Calculated properties

r2SCAN+D3(BJ) gives GaSI (Pmn21) a volume of the unit cell of 176.8 Å³, a number of formula units Z of 2 and a volume per atom of 29.47 Å³. PET-OMat-S (machine-learned potential) gives Sc2GaN3 (Immm) a volume of the unit cell (Z = 2) of 132.4 Å³.